Calculated properties

PBEsol+DMFT gives MgNi2Sb (Fm-3m) a largest lasting moment of a d shell in the paramagnet of 0.038 μB, a largest instantaneous moment of a d shell of 0.864 μB and a mass enhancement of the quasiparticles of 1.206. PBEsol+DMFT gives CoNiO3 (R-3) a largest lasting moment of a d shell in the paramagnet of 1.504 μB and a largest instantaneous moment of a d shell of 1.721 μB. PBEsol+DMFT predicts that Ag4Pd4Ge (I4/mmm) has a largest lasting moment of a d shell in the paramagnet of 0.017 μB, a largest instantaneous moment of a d shell of 0.629 μB and a mass enhancement of the quasiparticles of 1.024. PBEsol+DMFT predicts that MgMnCu2N (P4/mmm) (remark: not the ground state) has a largest lasting moment of a d shell in the paramagnet of 2.670 μB and a largest instantaneous moment of a d shell of 2.980 μB. PBEsol+DMFT predicts that D019 WCo3 (P63/mmc) has a largest lasting moment of a d shell in the paramagnet of 0.208 μB and a largest instantaneous moment of a d shell of 1.454 μB. PBEsol+DMFT gives the (110) surface of Rh2NiAl (Fm-3m) (10.4 Å film) a largest lasting moment of a d shell in the paramagnet of 0.698 μB and a largest instantaneous moment of a d shell of 1.180 μB. PBEsol+DMFT predicts that VZnBr4 (C2/m) (remark: not the ground state) has a largest lasting moment of a d shell in the paramagnet of 2.987 μB and a largest instantaneous moment of a d shell of 3.078 μB. PBEsol+DMFT gives Ti2MnS6 (C2/m) a largest lasting moment of a d shell in the paramagnet of 2.948 μB and a largest instantaneous moment of a d shell of 3.212 μB. PBEsol+DMFT predicts that MnFe6Al5 (Cmmm) ((001)-plane biaxial strain: -3%, cell clamped out of plane) has a largest lasting moment of a d shell in the paramagnet of 1.891 μB, a largest instantaneous moment of a d shell of 2.521 μB and a mass enhancement of the quasiparticles of 2.476. PBEsol+DMFT predicts that NbCoSe2 (P-4m2) has a largest lasting moment of a d shell in the paramagnet of 0.457 μB, a largest instantaneous moment of a d shell of 1.707 μB and a mass enhancement of the quasiparticles of 1.576. PBEsol+DMFT gives a MoIr2Al(110) slab (P4/mmm) (film 4.0 angstroms in thickness) a largest lasting moment of a d shell in the paramagnet of 0.147 μB, a largest instantaneous moment of a d shell of 1.782 μB and a mass enhancement of the quasiparticles of 1.057. PBEsol+DMFT predicts that W2FeB2 (P4/mbm) has a largest lasting moment of a d shell in the paramagnet of 1.379 μB and a largest instantaneous moment of a d shell of 2.068 μB.